First-principles data

With r2SCAN+U+rVV10, we obtain for CsNaWBr₆ (P3̄1c, no. 163) a Na NQCC (absolute value) of 0.621 MHz, a highest ν_NQR(Na) of 0.310 MHz, a V_zz at the W nucleus of 29.5 ×10²¹ V/m², an asymmetry parameter η of the W EFG tensor of 0.00, a V_zz at the Br nucleus of 28.9 ×10²¹ V/m² and an asymmetry parameter η of the Br EFG tensor of 0.26. Calculations on C₁₀H₁₀Cl₂HgN₆O₂ (P1̄, no. 2) with r2SCAN+rVV10 yield a Cl NQCC (absolute value) of 21.5 MHz and a highest ν_NQR(Cl) of 11.9 MHz. Calculations on SrRuIrGa₂ (I4̄m2, no. 119) with r2SCAN yield a Ru NQCC (absolute value) of 56.4 MHz, a highest ν_NQR(Ru) of 16.9 MHz, a V_zz at the Ga nucleus of 3.37 ×10²¹ V/m², an asymmetry parameter η of the Ga EFG tensor of 0.27, a Ga NQCC (absolute value) of 13.9 MHz and a highest ν_NQR(Ga) of 7.05 MHz. With r2SCAN, we obtain for Y₅Cu₂Sb (I4/mcm, no. 140) a Sb NQCC (absolute value) of 41.3 MHz and a highest ν_NQR(Sb) of 12.4 MHz. With r2SCAN, we obtain for Sc₈As₃Te₄S (R3̄m, no. 166) a S NQCC (absolute value) of 0.625 MHz and a highest ν_NQR(S) of 0.313 MHz. Calculations on LiMn₂Cr₃O₈ (R3m, no. 160) with r2SCAN+U yield a Cr NQCC (absolute value) of 11.5 MHz and a highest ν_NQR(Cr) of 6.04 MHz. With r2SCAN+rVV10, we obtain for Sr₄SbAsBr₂ (P2/m, no. 10) an As NQCC (absolute value) of 35.3 MHz and a highest ν_NQR(As) of 18.1 MHz. With r2SCAN, we obtain for Ba₄Sb₆O₁₉ (I23, no. 197) a Sb NQCC (absolute value) of 61.1 MHz and a highest ν_NQR(Sb) of 16.8 MHz.